Computed values

Mg3ZnSe2Te2 (R3m), lattice parameters set to Cd3ZnSe2Te2 values
functional: DFT-r2SCAN
average distance from each atom to its closest neighbor: 2.656 Å
average distance from the Mg site to its 4 nearest neighbors: 2.704 Å

Rb3Al2GaBi3H3 (R3), +3% [1-100] uniaxial strain, lateral dimensions fixed
functional: DFT-HSE06
average distance from each atom to its closest neighbor: 2.221 Å

CdInBiTe (cadmium indium bismuth telluride) (R3m), lattice parameters set to CdInSbTe values
functional: DFT-PBEsol
average distance from each atom to its closest neighbor: 2.815 Å
average distance from the Bi site to its 4 nearest neighbors: 2.827 Å

rock salt HfN, [110]–[001] shear strain: +3.6%
functional: DFT-r2SCAN
average distance from each atom to its closest neighbor: 2.263 Å
shortest center-to-vertex distance in the Hf coordination polyhedron: 2.263 Å
longest Hf bond length in the first coordination shell: 2.263 Å

LaNb2Ru3 intermetallic (P4/mmm), ε_biax = +2.4% in the (100) plane, all other strains zero
functional: DFT-r2SCAN
average distance from each atom to its closest neighbor: 2.757 Å
shortest center-to-vertex distance in the Ru coordination polyhedron: 2.637 Å
longest Ru bond length in the first coordination shell: 3.244 Å

MgCdMo2O8 (magnesium cadmium molybdenum oxide) (P2), lattice parameters set to MgZnMo2O8 values
functional: DFT-r2SCAN
average distance from each atom to its closest neighbor: 1.852 Å
average distance from the Cd site to its 6 nearest neighbors: 2.197 Å

HfZr3Ni2Ge2Si2 (Cm), ε_biax = -4.5% in the (010) plane, all other strains zero
functional: DFT-r2SCAN
average distance from each atom to its closest neighbor: 2.418 Å
shortest center-to-vertex distance in the Hf coordination polyhedron: 2.654 Å
longest Hf bond length in the first coordination shell: 2.902 Å

boron subarsenide (B6As), [0001]–[11-20] shear strain: +1.5%
functional: DFT-PBEsol
average distance from each atom to its closest neighbor: 1.779 Å
shortest center-to-vertex distance in the B coordination polyhedron: 1.722 Å
longest B bond length in the first coordination shell: 2.001 Å

Au3ZnSn3 (R-3), (0001) surface, 11.5 Å film
functional: DFT-r2SCAN
average distance from each atom to its closest neighbor: 2.762 Å
extent of the slab's atomic coordinates along the surface normal: 9.743 Å
minimum nearest-neighbour distance: 2.683 Å

SrMgAu intermetallic (Pnma), (010) surface plane, 6.7 Å thick film
functional: DFT-r2SCAN
average distance from each atom to its closest neighbor: 2.924 Å
extent of the slab's atomic coordinates along the surface normal: 4.558 Å
minimum nearest-neighbour distance: 2.783 Å

Nb2V3Fe intermetallic (P63/mmc), (10-10) surface plane, 8.6 Å thick film
functional: DFT-r2SCAN
average distance from each atom to its closest neighbor: 2.532 Å
extent of the slab's atomic coordinates along the surface normal: 7.187 Å
minimum nearest-neighbour distance: 2.337 Å

MgHfTiO5 (magnesium hafnium titanium oxide) (Cmc21), ε_biax = +2.4% in the (001) plane, all other strains zero
functional: DFT-r2SCAN
average distance from each atom to its closest neighbor: 1.970 Å
shortest center-to-vertex distance in the Hf coordination polyhedron: 2.007 Å
longest Hf bond length in the first coordination shell: 2.217 Å

CaRhBi intermetallic (Pnma), (100) surface plane, 10.9 Å thick film
functional: DFT-r2SCAN
average distance from each atom to its closest neighbor: 2.766 Å
extent of the slab's atomic coordinates along the surface normal: 10.96 Å
minimum nearest-neighbour distance: 2.611 Å

InRuO3 (indium ruthenium oxide) (Pnma), lattice parameters set to YRuO3 values
functional: DFT-r2SCAN
average distance from each atom to its closest neighbor: 2.072 Å
average distance from the In site to its 8 nearest neighbors: 2.411 Å

Heusler FeCo2Ge, ε_biax = +2% in the (001) plane, all other strains zero
functional: DFT-PBEsol
average distance from each atom to its closest neighbor: 2.479 Å
shortest center-to-vertex distance in the Co coordination polyhedron: 2.479 Å
longest Co bond length in the first coordination shell: 2.479 Å

KInS2 (potassium indium sulfide) (Pna21), ε_biax = +2% in the (100) plane, all other strains zero
functional: DFT-r2SCAN
average distance from each atom to its closest neighbor: 2.663 Å
shortest center-to-vertex distance in the S coordination polyhedron: 2.477 Å
longest S bond length in the first coordination shell: 2.508 Å